First-principles data

* ScBN2 (P3m1): PET-MAD-S 1.6 (machine-learned potential) volume of the unit cell (Z = 1) 41.31 Å³, volume per atom 10.33 Å³
* ordered Ga<sub>0.875</sub>In<sub>0.125</sub>As (Pm): DFT (r2SCAN) unit cell volume (16 atoms) 374.6 Å³, volume per atom 23.41 Å³
* Ti2Sn3S7Se3 (P3m1): HSE06+D3(BJ) unit cell volume (15 atoms) 316.7 Å³
* NbVO<sub>5</sub> (Pnma): MACE-MPA-0+D3(BJ) (machine-learned potential) cell volume 479.3 Å³, number of formula units Z 4
* andalusite (Al<sub>2</sub>SiO<sub>5</sub>): rigid-ion Morse (force field) cell volume V 336.9 Å³, number of atoms in the cell 32, volume per atom 10.53 Å³
* W<sub>2</sub>IrNi (Pmm2): MS-B86bl unit cell volume (4 atoms) 55.91 Å³
* Fe<sub>5</sub>Si<sub>7</sub> (I4mm): MACE-MPA-0 (machine-learned potential) cell volume V 305.3 Å³, number of atoms in the cell 24
* LiVF<sub>6</sub> (P2<sub>1</sub>/c): PBE+U unit-cell volume (Z = 2) 221.6 Å³, volume per atom 13.85 Å³
* cristobalite-type boron arsenate: PET-MAD-S 1.6+D3(BJ) (machine-learned potential) cell volume 135.4 Å³, number of atoms in the cell 12
* Sc<sub>4</sub>Sb<sub>2</sub>AsP (P-3m1): HISS unit cell volume 179.1 Å³, number of formula units Z 1
* ordered Sn<sub>0.25</sub>Ge<sub>0.25</sub>Si<sub>0.5</sub>O<sub>2</sub> (P2/m): DFT (r2SCAN) volume of the unit cell 110.1 Å³, number of atoms in the cell 12
* KAgZrSeS<sub>2</sub> (P2<sub>1</sub>/m): DFT (r2SCAN) volume of the unit cell 292.4 Å³, number of atoms in the cell 12
* Ga5SeS4 (Immm): r²SCAN+SOC cell volume V (20 atoms) 366.6 Å³
* strontium zinc tantalate (P4/mmm): DFT (r2SCAN) unit-cell volume 199.5 Å³, number of atoms in the cell 15, volume per atom 13.30 Å³
* TiWS4 (P63/mmc): DFT (r2SCAN) cell volume 233.4 Å³, number of formula units Z 2
* Ti<sub>2</sub>NiSi<sub>2</sub> (P4/mbm): DFT (LDA) cell volume V (10 atoms) 132.8 Å³, volume per atom 13.28 Å³
* Ir<sub>2</sub>AgRu<sub>4</sub> (Imm2): PET-OMAD-S (machine-learned potential) unit-cell volume (Z = 2) 195.7 Å³
* Ti2Ga (Cmcm): DFT (r2SCAN) unit-cell volume (12 atoms) 195.7 Å³, volume per atom 16.31 Å³
* NaCl-type scandium monobismuthide: DFT (r2SCAN) cell volume (Z = 4) 217.2 Å³, volume per atom 27.15 Å³
* CsOs<sub>2</sub>O<sub>6</sub> (Fd-3m): rev-vdW-DF2 conventional cell volume 1053 Å³, number of formula units Z 8
* L12 Pd<sub>3</sub>Ti (Pm-3m): DFT (PBEsol) unit cell volume (4 atoms) 57.78 Å³
* cubic germanium(II) telluride: MACE-MPA-0 (machine-learned potential) volume of the conventional unit cell 217.0 Å³, number of formula units Z 4
* ZrTeSe<sub>4</sub> (C2/m): PET-MAD-S 1.6+D3(BJ) (machine-learned potential) unit cell volume 320.4 Å³, number of formula units Z 2
* Ba<sub>3</sub>Mg<sub>2</sub>Cu<sub>2</sub>P<sub>4</sub> (P-3m1): DFT (PBEsol) unit cell volume 256.3 Å³, number of atoms in the cell 11